## HfIr2Sn2 in P-3m1
a learned potential, on a structure that the potential relaxed and DFT didn't results
volume of the MLFF-optimized structure without DFT optimization: 19.31 Å3/atom
MLFF formation energy E_form of the MLFF-optimised structure without DFT re-optimisation: -0.548 eV per atom
ΔE_MLIP vs. competing phases (MLIP-relaxed, not DFT-relaxed): 114 meV atom⁻¹